Computed values

According to r²SCAN+U+rVV10, a (1-10) slab of CoC8O4F4·4H2O (P-1) (top layer H, then OH, half a layer of O, H and F, from the bulk band edges) has a conduction band minimum below the vacuum level of 3.21 eV.
According to r2SCAN, La2Cu2AsO2Se (P4mm) has a second-order elastic constant C11 of 159 GPa, a second-order elastic constant C12 of 54.1 GPa, a second-order elastic constant C13 of 54.5 GPa, a second-order elastic constant C33 of 97.0 GPa, a second-order elastic constant C44 of 39.7 GPa and a second-order elastic constant C66 of 50.1 GPa.